{"compound": "Ba2Pd3 intermetallic", "space_group": "R-3m, no. 166", "method": "vdW-DF", "density of states within about 0.2 eV of the Fermi level [states/eV per atom]": 0.169}